| Compound | Space group | Case | Method | Remark | Result |
|---|---|---|---|---|---|
| AgCaAs | P-62m, #189 | n-type carriers | r²SCAN + spin-orbit coupling | The undoped crystal's own electrons and holes change the coefficient by 10 μV/K or more up to 10¹⁸ per cm³ at 300 K, up to 10¹⁹ at 600 K and up to 10¹⁹ at 900 K, and the second set's often at heavier doping and lower temperature too. Those values, of which some even have their sign reversed, hang on the gap, and on giving electrons and holes the same relaxation time. r2SCAN usually makes a gap too narrow. HSE06 gives these bands a gap of 0.07 eV | highest power factor over relaxation time (300 K) 2.5 ×10¹⁰ W/(m K² s); highest power factor over relaxation time (600 K) 9.0 ×10¹⁰ W/(m K² s); highest power factor over relaxation time (900 K) 18 ×10¹⁰ W/(m K² s) |
| ZnNiP2O7 | P21/c | - | HSE06 | - | sizes of the largest moments within atomic spheres (Ni) 1.75 μB |
| PdTi | P4/mmm, #123 | cobalt-on-palladium substitution (Co<sub>Pd</sub>), 1 of 16 replaced | HSE06 | - | density of states within about 0.4 eV of the Fermi level 0.900 states/eV per atom |
| Al<sub>2</sub>SeS<sub>2</sub> | I4<sub>1</sub>md, #109 | - | r²SCAN+rVV10 | - | rms displacement along one axis at 298 K (Al) 0.105 Å; rms displacement along one axis at 298 K (Se) 0.137 Å; rms displacement along one axis at 298 K (S) 0.103 Å |
| PbZrBaO<sub>5</sub> | C2/c, #15 | (100) plane strained biaxially by +1% | mBEEF | - | calculated band gap 1.67 eV |
| C26H38CuN4O8 | P1 | - | r²SCAN+rVV10 | - | distance to the next valence band of its spin 0.85 eV; distance to the valence top of the other spin 0.58 eV |
| Ga<sub>2</sub>Cd<sub>3</sub>Cl<sub>8</sub> | C2/m, #12 | - | r²SCAN+rVV10 | - | formation energy -1.19 eV per atom |
| ReAg63Al8 | I4/mmm | - | r²SCAN | - | density 9.78 g/cm³; energy above competing phases 42 meV/atom; cohesive energy 3.02 eV/atom; states at Fermi level 0.30 per eV per atom |
| Nb5Mo4Al | P4/mmm | - | r²SCAN | - | colour CIELAB (L*) 82; colour CIELAB (a*) 0.00; colour CIELAB (b*) 3; colour CIELAB (C*) 3 |
| Ni2Si | Pnma | +2% uniaxial strain along [010], other dimensions held | r²SCAN+rVV10 | - | density of states within about 0.4 eV of the Fermi level 0.408 states/eV per atom; energy relative to the unstrained cell 4.971 meV/atom; uniaxial stress, positive in tension 7.249 GPa |
| glassy Si–As–Te–Se (9 at.% Si, 20 at.% As, 41 at.% Te and 30 at.% Se) | - | - | r²SCAN with HSE06's shift | a learned potential made the glass; this method failed a lab check: Tauc gap, between like materials | calculated Tauc gap 0.988 eV |
| tetragonal InGaSb<sub>2</sub>(001) [zincblende (100)]/cubic Si(100) interface, fit 2 | - | - | r²SCAN+rVV10 with HSE06 band edges | - | valence offset (film less substrate) 0.446 eV; conduction offset (film less substrate) -0.558 eV |